Calculated properties

Q: What does r2SCAN give for Sc₂Rh₃Ir₃ [Pmmm]?
A: The g(E_F) is 0.98 per eV per atom.

Task: estimate the r2SCAN result for La4Co4Ga [C2/m].
Answer: g(E_F) 0.72 per eV per atom

Q: What does r2SCAN+U give for NaNp₂F₈ [P1̄]?
A: The g(E_F) is 0.71 per eV per atom.

Q: What does r2SCAN give for ScVB3 [Cmcm]?
A: The g(E_F) is 0.38 per eV per atom.

Q: What does r2SCAN give for Sr₃Ge₂N₂ [P2₁/m]?
A: The g(E_F) is 0.15 per eV per atom.

Q: What does r2SCAN give for CaScNi₂P₂ [P3̄m1]?
A: The g(E_F) is 0.27 per eV per atom.

Task: estimate the r2SCAN+rVV10 result for Tl3CeSb2S6 [C2/m].
Answer: g(E_F) 0.037 per eV per atom

Task: estimate the r2SCAN+rVV10 result for InZr₄Se₈ [R3̄m].
Answer: g(E_F) 0.32 per eV per atom

Task: estimate the r2SCAN result for Y₂InSn₃ [Cmmm].
Answer: g(E_F) 0.42 per eV per atom

Task: estimate the r2SCAN result for Y₆In₅Al [Cmmm].
Answer: g(E_F) 0.46 per eV per atom

Q: What does r2SCAN give for MnRh3Al4 [Pmmm]?
A: The g(E_F) is 0.35 per eV per atom.

Q: What does r2SCAN give for PdPtAuIn [Pmmm]?
A: The g(E_F) is 0.16 per eV per atom.

Task: estimate the r2SCAN+U+rVV10 result for Rb₃Ag₂FeCl₉ [P3̄m1].
Answer: g(E_F) 0.11 per eV per atom

Q: What does r2SCAN give for Mg₂ZnIn₈ [P4/mmm]?
A: The g(E_F) is 0.39 per eV per atom.

Task: estimate the r2SCAN result for Mg₅Rh₂ [R3̄m].
Answer: g(E_F) 0.25 per eV per atom

Q: What does r2SCAN give for NbRuPd2 [Pmma]?
A: The g(E_F) is 0.61 per eV per atom.

Task: estimate the r2SCAN result for YCoGa [C2/m].
Answer: g(E_F) 0.59 per eV per atom

Task: estimate the r2SCAN result for Sc₄Pd₂AuIn [R3̄m].
Answer: g(E_F) 0.64 per eV per atom

Task: estimate the r2SCAN result for Mg2Co3Ga5 [C2/c].
Answer: g(E_F) 0.37 per eV per atom

Task: estimate the r2SCAN result for TiNbMn₂ [P4/mmm].
Answer: g(E_F) 0.50 per eV per atom

Task: estimate the r2SCAN result for Cu₂PtAl [F4̄3m].
Answer: g(E_F) 0.30 per eV per atom

Q: What does r2SCAN give for Rh₅CuAl₆ [Immm]?
A: The g(E_F) is 0.30 per eV per atom.

Task: estimate the r2SCAN+rVV10 result for Sc₅SbTe₄ [Immm].
Answer: g(E_F) 0.66 per eV per atom

Q: What does r2SCAN give for Pt₉Cu₂Ag [P4/mmm]?
A: The g(E_F) is 0.76 per eV per atom.

Q: What does r2SCAN give for La3Au4Al2 [C2/m]?
A: The g(E_F) is 0.71 per eV per atom.

Task: estimate the r2SCAN result for TaWIr₂ [P4/mmm].
Answer: g(E_F) 0.63 per eV per atom

Task: estimate the r2SCAN result for ScCu₄Ag [F4̄3m].
Answer: g(E_F) 0.59 per eV per atom

Task: estimate the r2SCAN result for Ti3Pd4Zn4 [Immm].
Answer: g(E_F) 0.23 per eV per atom

Task: estimate the r2SCAN result for Y2Pd3Ge4 [Cmce].
Answer: g(E_F) 0.42 per eV per atom

Task: estimate the r2SCAN result for MgRhPt₂ [Cmmm].
Answer: g(E_F) 0.74 per eV per atom

Task: estimate the r2SCAN result for Sr2PdCmO6 [P21/c].
Answer: g(E_F) 0.40 per eV per atom

Q: What does r2SCAN give for Ba2Au6AlBi [R-3m]?
A: The g(E_F) is 0.34 per eV per atom.